Simulation summary

- Pt3Al (Pm-3m): EAM (force field) cell volume (Z = 1) 60.04 Å³
- AgCSO3F3 (R-3): r2SCAN+rVV10 cell volume (hexagonal axes) 746.3 Å³, number of formula units Z 6, volume per atom 13.82 Å³
- InAl3AsPSb2 (Cm): PBE+D3 cell volume 431.2 Å³, number of atoms in the cell 16
- LiNaAl2Se4 (No. 25): HSE06 cell volume 198.2 Å³, number of formula units Z 1